{"formula": "Pu (plutonium)", "sg": "I4/mmm", "xc": "DFT-PBE", "calculated density [g/cm^3]": 17.43, "E_coh [eV per atom]": 3.24, "total density of states (TDOS) at EF [per eV per atom]": 3.60, "measured": "density 16 g/cm³ (δ', high-temperature phase); Pu (P21/m): cohesive energy 347 kJ/mol (0 K)"}
{"formula": "TiCl₂ (titanium(II) chloride)", "sg": "Fm3̄m", "xc": "r2SCAN+rVV10", "calculated E_gap [eV]": 1.80}
{"formula": "Bi₂IrSe₄Cl", "sg": "C2/m", "xc": "optB86b-vdW", "calculated density [g/cm^3]": 8.36, "E_hull (compound itself excluded from the hull) [meV/atom]": 34}
{"formula": "GaSeCl", "sg": "P6₃mc", "xc": "HSE06+D3", "calculated E_gap [eV]": 3.40}